Simulation summary

Formula	Space group	Theory	Isochoric specific heat at 298 K [J/(g K)]
orthorhombic CdVO3	#62	r2SCAN+U	0.452
orthorhombic Rb2PtTe2	#71	r2SCAN+rVV10	0.197
cubic CaCu3Sn4O12	#204	r²SCAN	0.429
monoclinic C2H6NiO6	#14	r2SCAN+U+rVV10	0.995
tetragonal Pr2Mn2O3Se2	#139	r²SCAN	0.333
monoclinic K3EuV2O8	#11	r²SCAN	0.554
Y3VO6	R-3	r2SCAN+U	0.481
triclinic H9Si3N	#2	r2SCAN+rVV10	1.31
raspite (PbWO4)	-	r²SCAN	0.255
monoclinic Rb3FeO3	#12	r2SCAN+U	0.428
glaserite-type Cs1.5Na0.5MoO4	-	r²SCAN	0.382
AlVO4	I-4	r²SCAN	0.721